[r2SCAN+rVV10] LiBa2Bi in Fm-3m: volume of the conventional unit cell (16 atoms) = 615.5 Å³
[SevenNet-l3i5 (machine-learned potential)] La2Sb in P4/nmm: volume of the unit cell = 196.3 Å³, number of atoms in the cell = 6, volume per atom = 32.72 Å³
[r²SCAN] tungsten monohydride in P63/mmc: unit cell volume (Z = 2) = 35.12 Å³
[HSE06+D3] CHN5O3 in Cc: unit cell volume (40 atoms) = 453.9 Å³
[r²SCAN] Zr2Cu6P5 in I4/mmm: conventional cell volume = 368.9 Å³, number of atoms in the cell = 26, volume per atom = 14.19 Å³
[PET-OMat-S (machine-learned potential)] MnNi3Co3Pt in P4mm: volume of the conventional unit cell = 94.25 Å³, number of formula units Z = 1
[r²SCAN] TiV5S6 in P-31m: unit cell volume (12 atoms) = 162.4 Å³, volume per atom = 13.53 Å³
[GGA-PBEsol] Ni5AuSn6 in R-3: unit cell volume (hexagonal axes) = 634.3 Å³, number of formula units Z = 3
[r²SCAN] Na3In3RhO8 in R-3m: unit cell volume (hexagonal axes, Z = 3) = 577.8 Å³
[GGA-PBEsol] rocksalt barium selenide in Fm-3m: unit cell volume (8 atoms) = 281.0 Å³
[r²SCAN] Ag9Zn2Sn in P4/mmm: cell volume = 207.1 Å³, number of formula units Z = 1
[PET-MAD-S 1.6 (machine-learned potential)] Hg4Zn2Se3S3 in Cm: unit cell volume = 613.2 Å³, number of formula units Z = 2
[r²SCAN] Fe4Ni15Sb in P4/mmm: unit-cell volume (20 atoms) = 224.4 Å³, volume per atom = 11.22 Å³
[HSE06] Cu2HgSiS3Se in Cm: cell volume V (Z = 2) = 324.7 Å³, volume per atom = 20.29 Å³
[vdW-DF3-opt2] CaPtO3 in R-3: unit-cell volume (hexagonal axes) = 382.8 Å³, number of atoms in the cell = 30, volume per atom = 12.76 Å³
[r²SCAN] SrRu2P2 in I4/mmm: unit-cell volume = 184.0 Å³, number of atoms in the cell = 10
[r²SCAN] AcPdSi in I41md: conventional cell volume (Z = 4) = 288.7 Å³
[SevenNet-0 (machine-learned potential)] hexagonal close-packed zinc: cell volume V = 30.26 Å³, number of atoms in the cell = 2
[PET-OMAD-S (machine-learned potential)] Ca5As4P4 in C2/m: volume of the unit cell = 601.2 Å³, number of formula units Z = 2
[vdW-DF2] MoAg4 in I4/m: cell volume (Z = 2) = 197.3 Å³, volume per atom = 19.73 Å³
[GGA-PBEsol] Cd6Zn6S9TeSe2 in P31m: cell volume (Z = 1) = 556.7 Å³
[r2SCAN+rVV10] Rb3Au3P2 in R-3m: unit-cell volume (hexagonal axes) = 678.5 Å³, number of formula units Z = 3
[GGA-PBEsol] InGa2AlSb4 in I-4: cell volume = 482.5 Å³, number of formula units Z = 2
[r²SCAN] LiPtAs in Cmcm: unit cell volume = 202.2 Å³, number of formula units Z = 4
[HSE06] Sn3Zn3Se5Te in P3m1: unit cell volume (Z = 1) = 372.6 Å³, volume per atom = 31.05 Å³
[GGA-PBE] Zr2CrCd3 in Pc: volume of the unit cell = 258.4 Å³, number of formula units Z = 2, volume per atom = 21.53 Å³
[PBE+U] Ag4CrNi3O8 in R-3m: cell volume V (hexagonal axes) = 537.6 Å³, number of atoms in the cell = 48, volume per atom = 11.20 Å³
[r²SCAN] TiRhAl5 in P4/mmm: cell volume V = 111.9 Å³, number of formula units Z = 1
[r²SCAN] FeIrPd2 in I4/mmm: unit cell volume = 114.0 Å³, number of formula units Z = 2, volume per atom = 14.25 Å³
[r2SCAN+rVV10] Ga3BiSeTe5 in Cm: unit-cell volume = 618.6 Å³, number of atoms in the cell = 20
[GGA-PBE] PbTi2SnS6 in P4/mmm: unit-cell volume = 215.5 Å³, number of atoms in the cell = 10
[r2SCAN+U+rVV10] CuRh2F11 in Iba2: unit cell volume = 766.1 Å³, number of formula units Z = 4